{"compound": "rock-salt YAs", "method": "PET-OMAD-S (machine-learned potential)", "mean linear thermal expansion coefficient at 300 K [10⁻⁶/K]": 8.439, "mean Grüneisen parameter at 300 K": 1.286, "heat capacity at constant pressure at 300 K [J/(mol K)]": 48.04, "entropy at 298.15 K [J/(mol K)]": 68.72}
{"compound": "NaAg(CN)2", "space_group": "C2/c, no. 15", "method": "DFT-r2SCAN", "vibrational entropy (50 K) [J/(mol K)]": 32.4, "vibrational entropy (100 K) [J/(mol K)]": 69.0, "vibrational entropy (200 K) [J/(mol K)]": 131.4, "vibrational entropy (298 K) [J/(mol K)]": 177.0, "vibrational entropy (600 K) [J/(mol K)]": 265.8, "vibrational entropy (1000 K) [J/(mol K)]": 334.8}
{"compound": "Ba2YTe3", "space_group": "C2/m, no. 12", "method": "r2SCAN+rVV10", "energy above hull [meV/atom]": 42, "cohesive energy [eV/atom]": 4.61, "states at Fermi level [per eV per atom]": 0.36, "unenhanced Sommerfeld coefficient [mJ/(mol K²)]": 5.16, "density [g/cm³]": 5.55, "formation energy with spin-orbit coupling [eV/atom]": -1.885}
{"compound": "TiPd6In5", "space_group": "Cmmm, no. 65", "method": "DFT-r2SCAN", "energy above hull [meV/atom]": 8, "cohesive energy [eV/atom]": 4.02, "states at Fermi level [per eV per atom]": 0.40, "unenhanced Sommerfeld coefficient [mJ/(mol K²)]": 11.3, "density [g/cm³]": 10.18}
{"compound": "Fe3IrSi4", "space_group": "R3, no. 146", "method": "PBEsol+DMFT", "electronic heat capacity coefficient γ [mJ/(mol K²)]": 32.720}
{"compound": "Ni2Al2O5", "space_group": "Pmma, no. 51", "method": "PET-OMat, harmonic, at constant volume, on a structure that the potential relaxed and DFT didn't", "harmonic heat capacity at 298 K by a learned potential [J/(mol K)]": 162.9}
{"compound": "Tl2FeSbO6", "space_group": "P1", "method": "r2SCAN+U", "energy above hull [meV/atom]": 178, "states at Fermi level [per eV per atom]": 0.19, "unenhanced Sommerfeld coefficient [mJ/(mol K²)]": 4.5, "density [g/cm³]": 8.78, "formation energy with spin-orbit coupling [eV/atom]": -1.182}
{"compound": "DyRu2Ge2", "space_group": "I4/mmm, no. 139", "method": "DFT-r2SCAN", "isochoric heat capacity (50 K) [J/(mol K)]": 37.0, "isochoric heat capacity (100 K) [J/(mol K)]": 76.5, "isochoric heat capacity (200 K) [J/(mol K)]": 107.5, "isochoric heat capacity (298 K) [J/(mol K)]": 116.5, "isochoric heat capacity (600 K) [J/(mol K)]": 122.5, "isochoric heat capacity (1000 K) [J/(mol K)]": 124.0}
{"compound": "MoPt4", "space_group": "I4/mmm, no. 139", "method": "PBEsol+DMFT", "electronic heat capacity coefficient γ [mJ/(mol K²)]": 10.510}
{"compound": "Ni3Pt4Cu", "space_group": "P4/mmm, no. 123", "system": "at 10 GPa", "method": "PBEsol+DMFT", "electronic heat capacity coefficient γ [mJ/(mol K²)]": 47.224}
{"compound": "amorphous Sb0.53Se0.47", "method": "r2SCAN+rVV10", "remark": "a learned potential made the glass", "vibrational entropy at 300 K [k_B per atom]": 5.53, "zero-point energy [meV/atom]": 20.6}
{"compound": "Ba2SrPt9", "space_group": "R-3m", "method": "DFT-r2SCAN", "energy above hull [meV/atom]": 26, "cohesive energy [eV/atom]": 5.46, "states at Fermi level [per eV per atom]": 0.58, "unenhanced Sommerfeld coefficient [mJ/(mol K²)]": 16.3, "density [g/cm³]": 14.64, "formation energy with spin-orbit coupling [eV/atom]": -0.676}